Simulation summary

- MnIn2Al6 in P-62c: PBEsol+SOC (remark: another spin order may be lower) magnetic moment 2.93 μB per formula unit
- CeCoF6 in R-3m: r²SCAN+U magnetic moment 0.00 μB per formula unit
- Ge6Si11 in R-3m: DFT-HSE06 magnetic moment 0.00 μB per formula unit
- MgFe6GaGe5 in P-6m2: DFT-PBE magnetic moment 0.00 μB per formula unit
- NbIrCo4 in F-43m: DFT-PBEsol magnetic moment 5.46 μB per formula unit
- Li2HoSb in Fm-3m: DFT-r2SCAN (remark: 4f moments left out) magnetic moment 0.00 μB per formula unit
- NpP in P63/mmc: PBEsol+SOC (remark: another spin order may be lower) magnetic moment 3.24 μB per formula unit
- Mg2Ni2OF6 in Fd-3m: DFT-r2SCAN magnetic moment 0.00 μB per formula unit
- WMn2B4 in Immm: DFT-r2SCAN magnetic moment 4.19 μB per formula unit
- WMnCo2 in P21/m: DFT-r2SCAN magnetic moment 0.00 μB per formula unit
- GdNi2Ge2 in I4/mmm: DFT-r2SCAN (remark: other calculations of this phase find no net moment) magnetic moment 7.35 μB per formula unit
- Na3Al3(BO3)4 in F-43c: DFT-r2SCAN magnetic moment 0.00 μB per formula unit